{"compound": "VCo₄Ga₃", "space_group": "No. 139", "method": "r2SCAN", "remark": "the magnetic order is undecided", "net magnetic moment [μB/atom]": 0.00}
{"compound": "MgIrCuIn", "space_group": "F-43m", "method": "r2SCAN", "unscreened plasma energy of free electrons [eV]": 6.87, "lowest plasmon [eV]": 13.73, "plasmonic quality −ε1/ε2 at 633 nm": 0.71, "sunlight absorbed by an opaque piece [%]": 32, "daylight through a 10 nm film [%]": 41, "mean interband ε2 from 800 to 2500 nm": 29}
{"compound": "ZrTaRh₂", "space_group": "No. 38", "method": "r2SCAN", "mean interband ε2 from 800 to 2500 nm": 37}
{"compound": "Hf₂TaV₃O₁₄", "space_group": "No. 148", "method": "r2SCAN+U", "shear modulus [GPa]": 32, "Young's modulus [GPa]": 83}
{"compound": "dolomite calcium magnesium dicarbonate", "space_group": "No. 148", "method": "r2SCAN", "rms displacement along one axis (Ca, 0 K) [pm]": 5.0, "rms displacement along one axis (Ca, 300 K) [pm]": 8.9}
{"compound": "YPtSn", "space_group": "No. 189", "method": "PBEsol with spin–orbit coupling", "electron phonon coupling lambda": 0.20, "three lowest branches share of lambda [%]": 39, "superconducting temperature [K]": 0.00, "superconducting temperature anisotropic [K]": 0.00, "Sommerfeld coefficient with phonon enhancement [mJ/(K² mol of formula units)]": 2.6, "states of both spins at Fermi level [per eV per atom]": 0.31}
{"compound": "Mn2Ni3Si", "space_group": "P63/mmc", "method": "r2SCAN", "resistivity times mean free path along worst axis [×10⁻¹⁶ Ω m²]": 20.0}
{"compound": "La6Al2O", "space_group": "Fm-3m", "method": "r2SCAN", "remark": "metallic, and in good metals electrons carry most of the heat", "bulk over shear modulus": 1.56, "longitudinal sound speed [km/s]": 3.64, "transverse sound speed [km/s]": 2.14, "mean sound speed [km/s]": 2.38, "Debye temperature [K]": 231, "minimum lattice thermal conductivity [W/(m K)]": 0.47}
{"compound": "BaMg₄Sn₂", "space_group": "No. 136", "method": "r2SCAN", "bulk modulus [GPa]": 41}
{"compound": "Ge2Se3", "space_group": "R-3", "method": "LDA", "lowest optical phonon at the zone centre (negative if imaginary) [cm⁻¹]": 42.12}
{"compound": "Sc₃N", "space_group": "No. 193", "method": "PBEsol", "density of states within about 0.2 eV of the Fermi level [states/eV per atom]": 1.321}
{"compound": "Rb₄TlBr₆", "space_group": "No. 128", "method": "r2SCAN+rVV10", "states at the Fermi level [per eV per atom]": 0.13}